Calculated properties

* Ta<sub>2</sub>Ti<sub>2</sub>PN<sub>3</sub> in I4/mmm: SevenNet-0 (machine-learned potential) unit cell volume (Z = 2) 184.9 Å³, volume per atom 11.56 Å³
* ordered Hf<sub>0.5</sub>Zr<sub>0.5</sub>SnS<sub>4</sub> in C2/m: HSE06+D3(BJ) cell volume (24 atoms) 521.1 Å³
* MgCd2ZnSe4 in Pm: PBE+D3(BJ) volume of the conventional unit cell 216.0 Å³, number of formula units Z 1
* Y3Co2Ga in P4/mmm: DFT (PBEsol) unit cell volume (6 atoms) 116.0 Å³, volume per atom 19.33 Å³
* CuScTe<sub>2</sub> in I-42d: HISS cell volume V 492.4 Å³, number of atoms in the cell 16, volume per atom 30.78 Å³
* AgCuCd in Imma: DFT (PBEsol) unit-cell volume 197.1 Å³, number of formula units Z 4
* CaTiGa<sub>4</sub> in P6/mmm: PET-OMat-S (machine-learned potential) unit-cell volume (6 atoms) 113.4 Å³
* Mn3Co6Ga2Ge6 in R-3m: r2SCAN meta-GGA cell volume (hexagonal axes) 1406 Å³, number of formula units Z 6